First-principles data

r2SCAN+rVV10 gives Ca1 Cs3 Np3 S8 [R3̄m, rhombohedral] a magnitude of m_s(Np) with SOC of 3.04 Bohr magnetons and a total spin moment M_spin with spin–orbit coupling (SOC) of 9.59 μB per formula unit.
r2SCAN meta-GGA gives Fe1 Ir1 Rh4 [Pmmm, orthorhombic] a magnitude of m_s(Fe) with SOC of 3.27 Bohr magnetons.
r2SCAN meta-GGA predicts that CmHSe [P6̄m2, hexagonal] has an abs(m_s) on Cm (SOC) of 6.12 Bohr magnetons.
r2SCAN meta-GGA predicts that Am1 O8 V2 Y1 [I4̄m2, tetragonal] has a magnitude of m_s(Am) with SOC of 5.19 Bohr magnetons.
r2SCAN+U gives Br6 Hg1 Np1 Tl2 [R3, rhombohedral] a magnitude of m_s(Np) with SOC of 2.84 Bohr magnetons and a total spin moment M_spin with spin–orbit coupling (SOC) of 2.88 μB per formula unit.
r2SCAN meta-GGA gives UNp5S6 [C2/m] a magnitude of m_s(U) with SOC of 2.13 Bohr magnetons and a magnitude of m_s(Np) with SOC of 3.47 Bohr magnetons.
r2SCAN meta-GGA predicts that Gd1 O6 Pt1 Sb1 [P312, trigonal] has a magnitude of m_s(Gd) with SOC of 6.85 Bohr magnetons and a total spin moment M_spin with spin–orbit coupling (SOC) of 6.97 μB per formula unit.
r2SCAN+U predicts that MgCoTeO6 [P-31c] has a magnitude of m_s(Co) with SOC of 0.93 Bohr magnetons.
r2SCAN+U gives Cs3Pu2Cl9 [R-3c] a magnitude of m_s(Pu) with SOC of 4.49 Bohr magnetons and a total spin moment M_spin with spin–orbit coupling (SOC) of 9.70 μB per formula unit.
r2SCAN+rVV10 gives Be2 Cl8 K1 Pu1 [R3̄, rhombohedral] a magnitude of m_s(Pu) with SOC of 4.56 Bohr magnetons and a total spin moment M_spin with spin–orbit coupling (SOC) of 4.86 μB per formula unit.
r2SCAN+U gives Ni2 O6 Sr1 Te1 [R3, rhombohedral] a magnitude of m_s(Ni) with SOC of 1.67 Bohr magnetons.
r2SCAN meta-GGA predicts that Al8 Ir2 Mn1 [Immm, orthorhombic] has a magnitude of m_s(Mn) with SOC of 2.59 Bohr magnetons.
r2SCAN+U gives O8 Ta2 V1 Zn2 [C2/c, monoclinic] a magnitude of m_s(V) with SOC of 2.19 Bohr magnetons.
r2SCAN meta-GGA predicts that Ce1 Pb7 Y2 [Cmmm, orthorhombic] has a magnitude of m_s(Ce) with SOC of 1.00 Bohr magnetons and a total spin moment M_spin with spin–orbit coupling (SOC) of 1.01 μB per formula unit.
r2SCAN meta-GGA predicts that B4 Ru4 Yb1 [I4₁/acd, tetragonal] has a magnitude of m_s(Yb) with SOC of 0.39 Bohr magnetons.
r2SCAN meta-GGA predicts that Al1 Fe2 Ga1 Ir2 Zr2 [P4̄m2, tetragonal] has a magnitude of m_s(Fe) with SOC of 2.56 Bohr magnetons.
r2SCAN meta-GGA gives Mn2 Na3 S6 U1 [C2/m, monoclinic] a magnitude of m_s(Mn) with SOC of 4.35 Bohr magnetons, a magnitude of m_s(U) with SOC of 1.09 Bohr magnetons and a total spin moment M_spin with spin–orbit coupling (SOC) of 0.93 μB per formula unit.
r2SCAN meta-GGA predicts that Co6 Hf5 Mn1 [Immm, orthorhombic] has a magnitude of m_s(Hf) with SOC of 0.20 Bohr magnetons, a magnitude of m_s(Mn) with SOC of 3.82 Bohr magnetons, a magnitude of m_s(Co) with SOC of 1.34 Bohr magnetons and a total spin moment M_spin with spin–orbit coupling (SOC) of 9.09 μB per formula unit.
r2SCAN meta-GGA predicts that Ce2 O2 Sb1 [I4/mmm, tetragonal] has a magnitude of m_s(Ce) with SOC of 0.67 Bohr magnetons and a total spin moment M_spin with spin–orbit coupling (SOC) of 1.39 μB per formula unit.
r2SCAN+rVV10 gives Ac2 Na3 Se6 U1 [C2/m, monoclinic] a magnitude of m_s(U) with SOC of 2.55 Bohr magnetons and a total spin moment M_spin with spin–orbit coupling (SOC) of 2.89 μB per formula unit.
r2SCAN meta-GGA predicts that Co1 Ru2 Sc4 Sn1 [R3̄m, rhombohedral] has a magnitude of m_s(Co) with SOC of 1.45 Bohr magnetons and a magnitude of m_s(Ru) with SOC of 0.29 Bohr magnetons.
r2SCAN meta-GGA predicts that ThCr2Si2-type TlCo₂Se₂ has a magnitude of m_s(Co) with SOC of 2.01 Bohr magnetons.
r2SCAN+U gives Bi1 Co1 Mg30 O32 [P4/mmm, tetragonal] a magnitude of m_s(Co) with SOC of 1.84 Bohr magnetons and a total spin moment M_spin with spin–orbit coupling (SOC) of 2.00 μB per formula unit.
r2SCAN+rVV10 predicts that Cr2 Na2 Te6 V1 [C2/m, monoclinic] has a magnitude of m_s(Cr) with SOC of 3.14 Bohr magnetons, a magnitude of m_s(V) with SOC of 1.99 Bohr magnetons and a total spin moment M_spin with spin–orbit coupling (SOC) of 7.77 μB per formula unit.
r2SCAN+rVV10 gives Li4 Np3 Pa1 Te8 [R3̄m, rhombohedral] a magnitude of m_s(Pa) with SOC of 1.20 Bohr magnetons, a magnitude of m_s(Np) with SOC of 3.74 Bohr magnetons and a total spin moment M_spin with spin–orbit coupling (SOC) of 13.55 μB per formula unit.
r2SCAN meta-GGA predicts that K1 O7 Pu2 Rb2 [I4/mmm, tetragonal] has a magnitude of m_s(Pu) with SOC of 2.21 Bohr magnetons.
r2SCAN meta-GGA gives Ag3 Cu2 O6 Pu1 [C2/m, monoclinic] a magnitude of m_s(Cu) with SOC of 0.63 Bohr magnetons, a magnitude of m_s(Pu) with SOC of 2.73 Bohr magnetons and a magnitude of m_s(O) with SOC of 0.17 Bohr magnetons.
r2SCAN+rVV10 gives Cl8 Na1 Pu1 Sn2 [P1̄, triclinic] a magnitude of m_s(Pu) with SOC of 4.54 Bohr magnetons and a total spin moment M_spin with spin–orbit coupling (SOC) of 4.86 μB per formula unit.
r2SCAN+rVV10 predicts that CrSiTe4 [C2/m] has a magnitude of m_s(Cr) with SOC of 2.90 Bohr magnetons.
r2SCAN meta-GGA predicts that Co1 Mn1 Ru1 Ta1 [F4̄3m, cubic] has a magnitude of m_s(Ta) with SOC of 0.16 Bohr magnetons, a magnitude of m_s(Mn) with SOC of 3.71 Bohr magnetons, a magnitude of m_s(Co) with SOC of 1.34 Bohr magnetons, a magnitude of m_s(Ru) with SOC of 0.36 Bohr magnetons and a total spin moment M_spin with spin–orbit coupling (SOC) of 4.99 μB per formula unit.
r2SCAN meta-GGA predicts that Co2 Hf1 Zr1 [P4/mmm, tetragonal] has a magnitude of m_s(Hf) with SOC of 0.19 Bohr magnetons, a magnitude of m_s(Zr) with SOC of 0.20 Bohr magnetons, a magnitude of m_s(Co) with SOC of 1.47 Bohr magnetons and a total spin moment M_spin with spin–orbit coupling (SOC) of 1.96 μB per formula unit.
r2SCAN+rVV10 predicts that Br6 Li1 Pu2 [P3̄1m, trigonal] has a magnitude of m_s(Pu) with SOC of 5.02 Bohr magnetons and a total spin moment M_spin with spin–orbit coupling (SOC) of 10.72 μB per formula unit.